Computed values

With HSE06+D3, we obtain for Bi4O4Se3 in Amm2 a V/N of 18.9 Å³/atom.
Calculations on Mn7Ru in I4/mmm with PBEsol yield an E_form of 0.01 eV atom⁻¹.
Calculations on Nb2PtAu in I4/mmm with r²SCAN yield a real dielectric function ε1(633 nm) of -11 and an ε2 at 633 nm of 22.
With PBEsol+DMFT, we obtain for Ta5VIrSb in Pmm2 a maximum long-time d-shell magnetic moment in the paramagnetic phase of 0.512 Bohr magnetons, a largest instantaneous d-shell moment m_inst of 1.942 Bohr magnetons and a mass enhancement m*/m of 1.152.
Calculations on a N interstitial in rutile TiO2 with r2SCAN with HSE06 band edges yield a number of unpaired electrons in the +3 charge state of 0.00, a number of unpaired electrons in the +2 charge state of 1, a number of unpaired electrons in the +1 charge state of 0.00, a number of unpaired electrons in the -1 charge state of 0.00 and a number of unpaired electrons in the -3 charge state of 0.00.
Calculations on Ni4AlGe3 in Im-3m with r²SCAN yield an average DOS within approximately ±0.2 eV of the Fermi level of 0.375 states/eV per atom.
With r²SCAN, we obtain for Y6SbP3Se2 in C2/m a V/N of 24.4 Å³/atom.
Calculations on WS2 in P-62c with r²SCAN yield an optical dielectric constant calculated with r2SCAN of 10.01. Measurements on WS2 (3R, R3m) find an electronic permittivity of 6.8 (along c, from reflectance at 0.83 um, at liquid-nitrogen temperature).
With r²SCAN, we obtain for La2RuRh3P4 in P-4m2 an ε″ (interband, 3 eV) of 12 and an ε″ (interband, 5 eV) of 9.6.
With r²SCAN, we obtain for YTi2Pd9 in P4/mmm a ρλ figure of merit along the worst transport axis of 36.3 ×10⁻¹⁶ Ω m².
Calculations on PdNiF2 (11-20) in R-3m (7.1 Å thick film) with r²SCAN yield a calculated electronic band gap of 0.00 eV.
With PET-OMAD-S (machine-learned potential), we obtain for SiSn3O8 in C2/m a V/N of 11.0 Å³/atom.
With r2SCAN+U, we obtain for K3Cu2FeCl9 in C2/m a largest on-site spin moment (sphere-integrated) of 3.99 Bohr magnetons.
With r²SCAN, we obtain for LaNiRh2B in P4/mmm an E_form of -0.62 eV atom⁻¹.
With r2SCAN+rVV10, we obtain for amorphous Al58Si24Ta18 oxide (remark: a learned potential made the glass) a dens. of 4.073 g/cm³, an elastic modulus (E) of 117 GPa, a mean cationic coordination number ⟨CN⟩ of 4.60, an average bond length of 1.803 Å and a formation energy relative to the pure elements of -3.09 eV atom⁻¹.
With r2SCAN+U and HSE06, we obtain for CrTiF6 in C2/m (remark: has imaginary modes) an electronic contribution to the dielectric constant of 2.47, an index of refraction (n) of 1.57, a linear birefringence of 0.044, a sub-gap reflectivity R of 0.049, an electronic contribution to the polarizability of 8.27 Å³ per formula unit and a highest LO frequency of the IR-active modes of 718 cm^-1.
With r2SCAN shifted to the HSE06 gap, we obtain for CsSm(SeO3)2 in C2/c a long-wavelength refractive index of 1.82, an electronic contribution to the dielectric constant of 3.31, an optical constant n at 589 nm of 1.85, a birefringence Δn at long wavelengths of 0.097, a Δn(589 nm) of 0.104 and a constringence of 39.
With r²SCAN, we obtain for La2Mg4NiRh in Amm2 a shear modulus G of 19.1 GPa, an elastic modulus (E) of 51.2 GPa, a Poisson's ratio ν of 0.34, a crystallographic density Dx of 4.91 g/cm³, a bulk modulus of 54.1 GPa and a universal anisotropy of 5.3.
With r²SCAN, we obtain for HfTa3C4 in Pm-3m a single-crystal elastic constant C11 of 695 GPa, a single-crystal elastic constant C12 of 127 GPa and a single-crystal elastic constant C44 of 196 GPa.
Calculations on the Mössbauer hyperfine parameters of 119Sn in Pd8SnAs2 in C2/m with r²SCAN yield a δIS (Sn, rel. to CaSnO3 or SnO2) of 1.54 mm/s, a quadrupole splitting (QS) at the Sn site of -0.75 mm/s, a Sn-site Vzz of 9.00 ×10²¹ V/m² and a (Vxx − Vyy)/Vzz at the Sn site of 0.16.
Calculations on Co2As2O7 in P1 with r2SCAN+U yield an electron effective mass of 0.39 m_0.
With GAM, we obtain for CaSb in P63/mmc a V/N of 34.4 Å³/atom.
With r2SCAN+rVV10, we obtain for BaO(100) [Fm-3m] on top of ZnCN2(110) [I-42d] a W_sep of 0.589 J m⁻², a d_min (film–substrate) of 1.88 Å and an interface dipole barrier of -1.29 eV.
Calculations on Mn6ZnB6 in Cmmm with PBEsol yield a V/N of 8.4 Å³/atom.